Calculated properties

Task: estimate the r²SCAN result for C<sub>8</sub>Nb<sub>8</sub>Ti (P-31m).
Answer: bulk modulus 270 GPa, shear modulus 181 GPa and Young's modulus 443 GPa

Task: estimate the r²SCAN result for CaMg<sub>2</sub>Y (Fm-3m).
Answer: bulk modulus 36 GPa, shear modulus 21 GPa and Young's modulus 53 GPa

Q: What does r2SCAN+rVV10 give for Chevrel-phase Mo<sub>3</sub>Te<sub>4</sub>?
A: The bulk modulus is 43 GPa, the shear modulus is 15 GPa and the Young's modulus is 41 GPa.

Task: estimate the r²SCAN result for Li3VO4 (I-42m).
Answer: bulk modulus 71 GPa, shear modulus 39 GPa and Young's modulus 99 GPa

Task: estimate the r²SCAN result for Mg2CdBi2 (P3m1).
Answer: bulk modulus 41 GPa, shear modulus 15 GPa and Young's modulus 40 GPa

Task: estimate the r²SCAN result for B2 TiOs (Pm-3m).
Answer: bulk modulus 264 GPa, shear modulus 147 GPa and Young's modulus 372 GPa

Q: What does r2SCAN+rVV10 give for titanium trisulfide (P2<sub>1</sub>/m)?
A: The bulk modulus is 44 GPa, the shear modulus is 27 GPa and the Young's modulus is 68 GPa.

Task: estimate the r²SCAN result for cesium tellurate (P4<sub>1</sub>22).
Answer: bulk modulus 29 GPa, shear modulus 13 GPa and Young's modulus 33 GPa